Calculated properties

CoPtF6 in R-3, #148 by r2SCAN+U → Pugh's ratio B/G 1.57, compressional wave velocity 3.55 km s⁻¹, transverse sound velocity 2.08 km s⁻¹, average speed of sound 2.31 km s⁻¹, θ_Debye 297 K, minimum lattice thermal conductivity 0.80 W/m-K
Pt3Rh in P-6m2, #187 by PET-OMat-S (machine-learned potential) → formation enthalpy 0.02 eV atom⁻¹
TaVB2 in Amm2, #38 by DFT-r2SCAN → imaginary part of the dielectric constant due to interband transitions at 3 eV 15, imaginary part of the dielectric constant due to interband transitions at 5 eV 11
Pt3Pb7 in Im-3m, #229 by MACE-MPA-0 (machine-learned potential) → formation enthalpy -0.12 eV atom⁻¹
ScNi3Al4 in Im-3m, #229 by DFT-PBEsol → calculated density 5.028 g/cm3, average nearest-neighbor distance ⟨dNN⟩ 2.603 Å, lattice constant a 6.012 Å, Sc–neighbour distance averaged over the 8 closest atoms 2.603 Å, Ni–neighbour distance averaged over the 8 closest atoms 2.603 Å
Zr3AuC2 in P6_3/mmc, #194 by DFT-r2SCAN → total spin moment (SOC included) 0.44 μB per formula unit
Ca2MnPd3Ge4 in P-4m2, #115 by DFT-r2SCAN → volume dependence of the magnetic moment, ∂ln m/∂ln V 0.56, bulk modulus 89.6 GPa
W3MoSe4S4 in P-6m2, #187 by r2SCAN+rVV10 and r2SCAN → hole–LO-phonon Fröhlich coupling αh 0.016, polaron binding energy Ep (holes) 0.59 meV, polaron-renormalised hole mass 0.79 m_e
Ca5VO6 in C2/m, #12 by r2SCAN, with HSE06's ε∞ → highest Γ-point phonon frequency including LO–TO splitting 584 cm-1, birefringence Δn at zero frequency 0.041
La2PdSi3 in Pmm2, +3% biaxial strain in the (001) plane by DFT-HSE06 → theoretical energy gap 0.00 eV
Mn3Ti(PO4)4 in Pm, #6 by r2SCAN+U → n-type DOS effective mass 1.3 m_e, 300 K effective density of conduction-band states NC 3.9e+19 cm^-3, splitting between the lowest CB and the next like-spin CB 1.25 eV, E_CBM(opposite spin) − E_CBM 0.28 eV, effective hole mass 3.6 m_e, m*_DOS,h 2.5 m_e
KTlPtF6 in P-31c, #163 by DFT-r2SCAN → electric field gradient Vzz at F 21.1 ×10²¹ V/m², ηQ(F) 0.05
SrRh2Zn3 in P6/mmm by DFT-r2SCAN → electric field gradient Vzz at Sr 15.3 ×10²¹ V/m², ηQ(Sr) 0.00, abs(CQ) for Sr 113 MHz, position of the highest-frequency peak in the strontium NQR spectrum 18.8 MHz, electric field gradient Vzz at Rh 2.35 ×10²¹ V/m², ηQ(Rh) 0.00
Pm-3m NdCd(110) on P-3m1 SrZn2As2(0001) by r2SCAN+rVV10 (remark: this method failed a lab check: work of separation) → work of interfacial separation 1.77 J m-2
BaCuSe2 (100) in P4/nmm, #129, film thickness 9.1 Å by r2SCAN+SOC → surface energy per unit area 0.55 J m-2
SrAuGe in P-6m2, #187 by DFT-r2SCAN → bulk modulus B 58 GPa